compound	symmetry	system	method	remark	result
Rb2PdC2 (rubidium palladium carbide)	No. 164	hole-type charge carriers	r2SCAN with spin–orbit coupling	-	Seebeck coefficient at 600 K and a carrier concentration of 1e+18 cm⁻³ 766 μV/K; Seebeck coefficient at 600 K and a carrier concentration of 1e+19 cm⁻³ 568 μV/K; Seebeck coefficient at 600 K and a carrier concentration of 1e+20 cm⁻³ 369 μV/K; Seebeck coefficient at 600 K and a carrier concentration of 1e+21 cm⁻³ 171 μV/K
CaAgAsO4	No. 63	free carriers (electrons)	HSE06 with spin–orbit coupling	-	Seebeck coefficient at 600 K and a carrier concentration of 1e+18 cm⁻³ -462 μV/K; Seebeck coefficient at 600 K and a carrier concentration of 1e+19 cm⁻³ -268 μV/K; Seebeck coefficient at 600 K and a carrier concentration of 1e+20 cm⁻³ -103 μV/K
strontium tetrahydroborate (Sr(BH4)2)	No. 60	free carriers (electrons)	r2SCAN with spin–orbit coupling	-	Seebeck coefficient at 600 K and a carrier concentration of 1e+18 cm⁻³ -674 μV/K; Seebeck coefficient at 600 K and a carrier concentration of 1e+19 cm⁻³ -476 μV/K; Seebeck coefficient at 600 K and a carrier concentration of 1e+20 cm⁻³ -283 μV/K; Seebeck coefficient at 600 K and a carrier concentration of 1e+21 cm⁻³ -114 μV/K
LiScS2 (lithium scandium sulfide)	No. 166	hole-type charge carriers	HSE06 with spin–orbit coupling	-	Seebeck coefficient at 600 K and a carrier concentration of 1e+18 cm⁻³ 685 μV/K; Seebeck coefficient at 600 K and a carrier concentration of 1e+19 cm⁻³ 487 μV/K; Seebeck coefficient at 600 K and a carrier concentration of 1e+20 cm⁻³ 295 μV/K; Seebeck coefficient at 600 K and a carrier concentration of 1e+21 cm⁻³ 123 μV/K
Zn5TeSe4	No. 119	free carriers (electrons)	r2SCAN with spin–orbit coupling	-	Seebeck coefficient at 600 K and a carrier concentration of 1e+18 cm⁻³ -320 μV/K; Seebeck coefficient at 600 K and a carrier concentration of 1e+19 cm⁻³ -143 μV/K; Seebeck coefficient at 600 K and a carrier concentration of 1e+20 cm⁻³ -46 μV/K
Ba3Ge2N2	No. 11	free carriers (electrons)	r2SCAN with spin–orbit coupling	The undoped crystal's own electrons and holes change the coefficient by 10 μV/K or more up to 10²¹ per cm³ at 300 K, up to 10²¹ at 600 K and up to 10²¹ at 900 K, and the second set's often at heavier doping and lower temperature too. Those values hang on the overlap, and on giving electrons and holes the same relaxation time. r2SCAN can close a real gap. HSE06 gives these bands no gap	Seebeck coefficient at 600 K and a carrier concentration of 1e+18 cm⁻³ -14 μV/K; Seebeck coefficient at 600 K and a carrier concentration of 1e+19 cm⁻³ -14 μV/K; Seebeck coefficient at 600 K and a carrier concentration of 1e+20 cm⁻³ -13 μV/K; Seebeck coefficient at 600 K and a carrier concentration of 1e+21 cm⁻³ -8 μV/K
Ba3Sb2O6	No. 2	free carriers (electrons)	r2SCAN with spin–orbit coupling	-	Seebeck coefficient at 600 K and a carrier concentration of 1e+18 cm⁻³ -707 μV/K; Seebeck coefficient at 600 K and a carrier concentration of 1e+19 cm⁻³ -508 μV/K; Seebeck coefficient at 600 K and a carrier concentration of 1e+20 cm⁻³ -310 μV/K; Seebeck coefficient at 600 K and a carrier concentration of 1e+21 cm⁻³ -114 μV/K
Ru3Al2Si3 (ruthenium aluminum silicide)	No. 2	free carriers (electrons)	r2SCAN with spin–orbit coupling	The undoped crystal's own electrons and holes change the coefficient by 10 μV/K or more up to 10¹⁸ per cm³ at 300 K, up to 10²⁰ at 600 K and up to 10²⁰ at 900 K, and the second set's often at heavier doping and lower temperature too. Those values, of which some even have their sign reversed, hang on the gap, and on giving electrons and holes the same relaxation time. HSE06 gives these bands a gap of 0.60 eV	Seebeck coefficient at 600 K and a carrier concentration of 1e+18 cm⁻³ 151 μV/K; Seebeck coefficient at 600 K and a carrier concentration of 1e+19 cm⁻³ 5 μV/K; Seebeck coefficient at 600 K and a carrier concentration of 1e+20 cm⁻³ -255 μV/K; Seebeck coefficient at 600 K and a carrier concentration of 1e+21 cm⁻³ -132 μV/K
Nb2Ir2InSb (niobium iridium indium antimonide)	No. 122	hole-type charge carriers	HSE06 with spin–orbit coupling	-	Seebeck coefficient at 600 K and a carrier concentration of 1e+18 cm⁻³ 560 μV/K; Seebeck coefficient at 600 K and a carrier concentration of 1e+19 cm⁻³ 364 μV/K; Seebeck coefficient at 600 K and a carrier concentration of 1e+20 cm⁻³ 185 μV/K; Seebeck coefficient at 600 K and a carrier concentration of 1e+21 cm⁻³ 96 μV/K
CuBS2	No. 4	free carriers (electrons)	HSE06 with spin–orbit coupling	-	Seebeck coefficient at 600 K and a carrier concentration of 1e+18 cm⁻³ -685 μV/K; Seebeck coefficient at 600 K and a carrier concentration of 1e+19 cm⁻³ -487 μV/K; Seebeck coefficient at 600 K and a carrier concentration of 1e+20 cm⁻³ -291 μV/K; Seebeck coefficient at 600 K and a carrier concentration of 1e+21 cm⁻³ -111 μV/K
cubic cadmium difluoride	-	hole-type charge carriers	r2SCAN with spin–orbit coupling	-	Seebeck coefficient at 600 K and a carrier concentration of 1e+18 cm⁻³ 875 μV/K; Seebeck coefficient at 600 K and a carrier concentration of 1e+19 cm⁻³ 676 μV/K; Seebeck coefficient at 600 K and a carrier concentration of 1e+20 cm⁻³ 478 μV/K; Seebeck coefficient at 600 K and a carrier concentration of 1e+21 cm⁻³ 281 μV/K
CaAl2SiO6	No. 9	hole-type charge carriers	r2SCAN with spin–orbit coupling	The holes are so heavy that they may hop rather than move in bands, which the calculation assumes	Seebeck coefficient at 600 K and a carrier concentration of 1e+18 cm⁻³ 850 μV/K; Seebeck coefficient at 600 K and a carrier concentration of 1e+19 cm⁻³ 652 μV/K; Seebeck coefficient at 600 K and a carrier concentration of 1e+20 cm⁻³ 454 μV/K; Seebeck coefficient at 600 K and a carrier concentration of 1e+21 cm⁻³ 256 μV/K
Sn2WO5 (tin tungsten oxide)	No. 14	free carriers (electrons)	r2SCAN with spin–orbit coupling	-	Seebeck coefficient at 600 K and a carrier concentration of 1e+18 cm⁻³ -669 μV/K; Seebeck coefficient at 600 K and a carrier concentration of 1e+19 cm⁻³ -470 μV/K; Seebeck coefficient at 600 K and a carrier concentration of 1e+20 cm⁻³ -273 μV/K; Seebeck coefficient at 600 K and a carrier concentration of 1e+21 cm⁻³ -81 μV/K
AgInF4 (silver indium fluoride)	No. 14	hole-type charge carriers	r2SCAN with spin–orbit coupling	The undoped crystal's own electrons and holes change the coefficient by 10 μV/K or more up to 10¹⁸ per cm³ at 900 K, and the second set's often at heavier doping and lower temperature too. Those values hang on the gap, and on giving electrons and holes the same relaxation time. r2SCAN usually makes a gap too narrow. HSE06 gives these bands a gap of 2.61 eV; The holes are so heavy that they may hop rather than move in bands, which the calculation assumes	Seebeck coefficient at 600 K and a carrier concentration of 1e+18 cm⁻³ 774 μV/K; Seebeck coefficient at 600 K and a carrier concentration of 1e+19 cm⁻³ 576 μV/K; Seebeck coefficient at 600 K and a carrier concentration of 1e+20 cm⁻³ 377 μV/K; Seebeck coefficient at 600 K and a carrier concentration of 1e+21 cm⁻³ 180 μV/K
YAgF4	P4/mmm	holes	HSE06 with spin–orbit coupling	The holes are so heavy that they may hop rather than move in bands, which the calculation assumes	Seebeck coefficient at 600 K and a carrier concentration of 1e+18 cm⁻³ 886 μV/K; Seebeck coefficient at 600 K and a carrier concentration of 1e+19 cm⁻³ 687 μV/K; Seebeck coefficient at 600 K and a carrier concentration of 1e+20 cm⁻³ 488 μV/K; Seebeck coefficient at 600 K and a carrier concentration of 1e+21 cm⁻³ 288 μV/K
Al2SiO	No. 122	free carriers (electrons)	r2SCAN with spin–orbit coupling	The undoped crystal's own electrons and holes change the coefficient by 10 μV/K or more up to 10²⁰ per cm³ at 300 K, up to 10²⁰ at 600 K and up to 10²⁰ at 900 K, and the second set's often at heavier doping and lower temperature too. Those values, of which some even have their sign reversed, hang on the overlap, and on giving electrons and holes the same relaxation time. r2SCAN can close a real gap. HSE06 gives these bands no gap	Seebeck coefficient at 600 K and a carrier concentration of 1e+18 cm⁻³ 26 μV/K; Seebeck coefficient at 600 K and a carrier concentration of 1e+19 cm⁻³ 25 μV/K; Seebeck coefficient at 600 K and a carrier concentration of 1e+20 cm⁻³ 14 μV/K; Seebeck coefficient at 600 K and a carrier concentration of 1e+21 cm⁻³ -31 μV/K
Hf-Ni compound HfNi3	No. 166	free carriers (electrons)	HSE06 with spin–orbit coupling	-	Seebeck coefficient at 600 K and a carrier concentration of 1e+18 cm⁻³ -5 μV/K; Seebeck coefficient at 600 K and a carrier concentration of 1e+19 cm⁻³ -6 μV/K; Seebeck coefficient at 600 K and a carrier concentration of 1e+20 cm⁻³ -6 μV/K; Seebeck coefficient at 600 K and a carrier concentration of 1e+21 cm⁻³ -6 μV/K
MgCdZn2O4	I-42m	electrons	r2SCAN with spin–orbit coupling	-	Seebeck coefficient at 600 K and a carrier concentration of 1e+18 cm⁻³ -397 μV/K; Seebeck coefficient at 600 K and a carrier concentration of 1e+19 cm⁻³ -208 μV/K; Seebeck coefficient at 600 K and a carrier concentration of 1e+20 cm⁻³ -70 μV/K
Ca2Bi2O5	P-1	electrons	r2SCAN with spin–orbit coupling	-	Seebeck coefficient at 600 K and a carrier concentration of 1e+18 cm⁻³ -669 μV/K; Seebeck coefficient at 600 K and a carrier concentration of 1e+19 cm⁻³ -470 μV/K; Seebeck coefficient at 600 K and a carrier concentration of 1e+20 cm⁻³ -270 μV/K; Seebeck coefficient at 600 K and a carrier concentration of 1e+21 cm⁻³ -57 μV/K
tetrarooseveltite (bismuth orthoarsenate)	-	free carriers (electrons)	r2SCAN with spin–orbit coupling	-	Seebeck coefficient at 600 K and a carrier concentration of 1e+18 cm⁻³ -664 μV/K; Seebeck coefficient at 600 K and a carrier concentration of 1e+19 cm⁻³ -466 μV/K; Seebeck coefficient at 600 K and a carrier concentration of 1e+20 cm⁻³ -272 μV/K; Seebeck coefficient at 600 K and a carrier concentration of 1e+21 cm⁻³ -105 μV/K
BaNb2O6	Pbam	holes	r2SCAN with spin–orbit coupling	-	Seebeck coefficient at 600 K and a carrier concentration of 1e+18 cm⁻³ 762 μV/K; Seebeck coefficient at 600 K and a carrier concentration of 1e+19 cm⁻³ 564 μV/K; Seebeck coefficient at 600 K and a carrier concentration of 1e+20 cm⁻³ 367 μV/K; Seebeck coefficient at 600 K and a carrier concentration of 1e+21 cm⁻³ 178 μV/K
BaSrGa4O8 (barium strontium gallium oxide)	No. 44	hole-type charge carriers	r2SCAN with spin–orbit coupling	The holes are so heavy that they may hop rather than move in bands, which the calculation assumes	Seebeck coefficient at 600 K and a carrier concentration of 1e+18 cm⁻³ 845 μV/K; Seebeck coefficient at 600 K and a carrier concentration of 1e+19 cm⁻³ 647 μV/K; Seebeck coefficient at 600 K and a carrier concentration of 1e+20 cm⁻³ 449 μV/K; Seebeck coefficient at 600 K and a carrier concentration of 1e+21 cm⁻³ 254 μV/K
SrCa3Te4	Cmmm	holes	r2SCAN with spin–orbit coupling	-	Seebeck coefficient at 600 K and a carrier concentration of 1e+18 cm⁻³ 544 μV/K; Seebeck coefficient at 600 K and a carrier concentration of 1e+19 cm⁻³ 348 μV/K; Seebeck coefficient at 600 K and a carrier concentration of 1e+20 cm⁻³ 165 μV/K; Seebeck coefficient at 600 K and a carrier concentration of 1e+21 cm⁻³ 51 μV/K
Sr5Nb4O15 (strontium niobium oxide)	No. 164	hole-type charge carriers	r2SCAN with spin–orbit coupling	-	Seebeck coefficient at 600 K and a carrier concentration of 1e+18 cm⁻³ 789 μV/K; Seebeck coefficient at 600 K and a carrier concentration of 1e+19 cm⁻³ 591 μV/K; Seebeck coefficient at 600 K and a carrier concentration of 1e+20 cm⁻³ 395 μV/K; Seebeck coefficient at 600 K and a carrier concentration of 1e+21 cm⁻³ 208 μV/K
BiSbF8	P21/m	electrons	r2SCAN with spin–orbit coupling	-	Seebeck coefficient at 600 K and a carrier concentration of 1e+18 cm⁻³ -589 μV/K; Seebeck coefficient at 600 K and a carrier concentration of 1e+19 cm⁻³ -391 μV/K; Seebeck coefficient at 600 K and a carrier concentration of 1e+20 cm⁻³ -204 μV/K; Seebeck coefficient at 600 K and a carrier concentration of 1e+21 cm⁻³ -69 μV/K
Na5WO4N	No. 36	free carriers (electrons)	r2SCAN with spin–orbit coupling	-	Seebeck coefficient at 600 K and a carrier concentration of 1e+18 cm⁻³ -718 μV/K; Seebeck coefficient at 600 K and a carrier concentration of 1e+19 cm⁻³ -520 μV/K; Seebeck coefficient at 600 K and a carrier concentration of 1e+20 cm⁻³ -323 μV/K; Seebeck coefficient at 600 K and a carrier concentration of 1e+21 cm⁻³ -137 μV/K
Sr4Al6O12S	I-43m	electrons	HSE06 with spin–orbit coupling	-	Seebeck coefficient at 600 K and a carrier concentration of 1e+18 cm⁻³ -476 μV/K; Seebeck coefficient at 600 K and a carrier concentration of 1e+19 cm⁻³ -281 μV/K; Seebeck coefficient at 600 K and a carrier concentration of 1e+20 cm⁻³ -111 μV/K
Mg2SnS4 (magnesium tin sulfide)	No. 62	free carriers (electrons)	HSE06 with spin–orbit coupling	-	Seebeck coefficient at 600 K and a carrier concentration of 1e+18 cm⁻³ -624 μV/K; Seebeck coefficient at 600 K and a carrier concentration of 1e+19 cm⁻³ -428 μV/K; Seebeck coefficient at 600 K and a carrier concentration of 1e+20 cm⁻³ -242 μV/K; Seebeck coefficient at 600 K and a carrier concentration of 1e+21 cm⁻³ -74 μV/K
BaBiBS4	No. 12	hole-type charge carriers	HSE06 with spin–orbit coupling	-	Seebeck coefficient at 600 K and a carrier concentration of 1e+18 cm⁻³ 623 μV/K; Seebeck coefficient at 600 K and a carrier concentration of 1e+19 cm⁻³ 426 μV/K; Seebeck coefficient at 600 K and a carrier concentration of 1e+20 cm⁻³ 236 μV/K; Seebeck coefficient at 600 K and a carrier concentration of 1e+21 cm⁻³ 86 μV/K
C14H8Ag2N8	No. 2	free carriers (electrons)	r2SCAN with spin–orbit coupling	-	Seebeck coefficient at 600 K and a carrier concentration of 1e+18 cm⁻³ -651 μV/K; Seebeck coefficient at 600 K and a carrier concentration of 1e+19 cm⁻³ -453 μV/K; Seebeck coefficient at 600 K and a carrier concentration of 1e+20 cm⁻³ -259 μV/K; Seebeck coefficient at 600 K and a carrier concentration of 1e+21 cm⁻³ -84 μV/K
ZnAl10O16	R3m	electrons	HSE06 with spin–orbit coupling	-	Seebeck coefficient at 600 K and a carrier concentration of 1e+18 cm⁻³ -465 μV/K; Seebeck coefficient at 600 K and a carrier concentration of 1e+19 cm⁻³ -270 μV/K; Seebeck coefficient at 600 K and a carrier concentration of 1e+20 cm⁻³ -104 μV/K
Li5NBr2	No. 71	free carriers (electrons)	r2SCAN with spin–orbit coupling	-	Seebeck coefficient at 600 K and a carrier concentration of 1e+18 cm⁻³ -459 μV/K; Seebeck coefficient at 600 K and a carrier concentration of 1e+19 cm⁻³ -265 μV/K; Seebeck coefficient at 600 K and a carrier concentration of 1e+20 cm⁻³ -103 μV/K